First-principles data

Within r2SCAN with HSE06 band edges, Ni on Sn's site in RbSn2(PO4)3 (R-3) (site 6c at 0 0 0.15, in the growth that favours it most) (remark: further charges may be stable) is found to have a formation energy at the VBM for charge state 0 of 3.01 eV, a formation energy at the VBM for charge state -1 of 4.89 eV, a formation energy at the VBM for charge state -2 of 7.86 eV, a formation energy at the VBM for charge state -3 of 14.07 eV and a formation energy at the VBM for charge state -4 of 19.68 eV.